Calculated properties

We ran r2SCAN on Hg2V2O7 [C2/m] and found that its cell volume V is 325.5 Å³ and its number of atoms in the cell is 22.

When YHg2Te [Cmcm] is calculated with r2SCAN+rVV10, the cell volume is 414.7 Å³ and the number of atoms in the cell is 16.

When MgScTiCSn [Pmmm] is calculated with r2SCAN, the unit-cell volume is 84.14 Å³ and the number of formula units Z is 1.

We ran rVV10 on PtTa2Se6 [C2/m] and found that its unit cell volume (Z = 2) is 415.0 Å³ and its volume per atom is 23.05 Å³.

When In2GaAlSbAs2P [Cm] is calculated with r2SCAN, the cell volume is 422.4 Å³, the number of formula units Z is 2 and the volume per atom is 26.40 Å³.

We ran Stillinger-Weber (force field) on wurtzite HgSe and found that its unit cell volume (4 atoms) is 112.6 Å³ and its volume per atom is 28.15 Å³.

When Zn2SbPO6 [Cmcm] is calculated with r2SCAN, the volume of the conventional unit cell is 488.0 Å³ and the number of atoms in the cell is 40.

When Cd4SSeTe2 [P3m1] is calculated with Stillinger-Weber (force field), the cell volume V is 239.4 Å³, the number of formula units Z is 1 and the volume per atom is 29.93 Å³.

When W2CuAl2 [I4/mmm] is calculated with r2SCAN, the unit-cell volume is 146.9 Å³, the number of atoms in the cell is 10 and the volume per atom is 14.69 Å³.

We ran PBEsol on VNiGa [I4mm] and found that its volume of the unit cell is 73.53 Å³ and its number of formula units Z is 2.

When VMn3Ni12 [P4/mmm] is calculated with r2SCAN, the unit cell volume is 177.6 Å³, the number of atoms in the cell is 16 and the volume per atom is 11.10 Å³.

When Ta5W3 [P4/mmm] is calculated with EAM (force field), the cell volume (Z = 1) is 136.6 Å³.

When CoNiCu2 [P-6m2] is calculated with PBEsol, the unit cell volume is 43.37 Å³ and the number of formula units Z is 1.

We ran PBEsol on CdHg3S4 [Fmm2] and found that its conventional cell volume is 811.1 Å³, its number of atoms in the cell is 32 and its volume per atom is 25.35 Å³.

We ran PET-MAD-S 1.6 (machine-learned potential) on HfSiC2 [R3m] and found that its unit-cell volume (hexagonal axes, Z = 3) is 157.2 Å³.

When cubic ScN is calculated with r2SCAN, the volume of the conventional unit cell (Z = 4) is 91.04 Å³.

We ran r2SCAN on La36NbW5O72 [P-1] and found that its cell volume (Z = 1) is 1829 Å³ and its volume per atom is 16.04 Å³.

When BaCoP [P213] is calculated with PBE, the cell volume V (12 atoms) is 251.0 Å³.

We ran HSE06 on TaNbWMo [P4mm] and found that its cell volume V is 66.28 Å³ and its number of atoms in the cell is 4.

When Ti3WSi4 [Pmmm] is calculated with PBEsol, the cell volume (8 atoms) is 113.8 Å³.

We ran rMS-RPBEl on V2Ag2C [R-3m] and found that its unit cell volume (hexagonal axes, 15 atoms) is 203.2 Å³.

When Ba2Tl3Sn [P3m1] is calculated with r2SCAN, the cell volume is 218.0 Å³, the number of atoms in the cell is 6 and the volume per atom is 36.33 Å³.

When Ta [Im-3m] is calculated with r2SCAN, the volume of the conventional unit cell is 36.20 Å³, the number of atoms in the cell is 2 and the volume per atom is 18.10 Å³.

When LuMn2 [Cmcm] is calculated with r2SCAN, the unit cell volume (24 atoms) is 439.2 Å³.

When Zr3Os2Hg2 [R3] is calculated with r2SCAN, the unit cell volume (hexagonal axes) is 804.3 Å³, the number of formula units Z is 6 and the volume per atom is 19.15 Å³.

We ran LDA on PbSe [I4/mmm] and found that its cell volume V is 108.2 Å³ and its number of formula units Z is 2.

We ran r2SCAN on WReB [C2/m] and found that its volume of the conventional unit cell is 142.4 Å³ and its number of formula units Z is 4.

We ran revTPSS on InN [F-43m] and found that its unit cell volume is 127.2 Å³ and its number of atoms in the cell is 8.

When BaMn2Cr2F12 [Pn-3m] is calculated with r2SCAN, the unit-cell volume is 518.8 Å³ and the number of atoms in the cell is 34.

When spodiosite-type Ca2CrO4Cl is calculated with r2SCAN+U, the conventional cell volume (32 atoms) is 485.4 Å³ and the volume per atom is 15.17 Å³.

When SrTiN2 [P4/nmm] is calculated with HSE06, the volume of the unit cell (Z = 2) is 115.0 Å³.

When TiTaRuAl [Pmmm] is calculated with HISS, the volume of the conventional unit cell is 60.95 Å³, the number of atoms in the cell is 4 and the volume per atom is 15.24 Å³.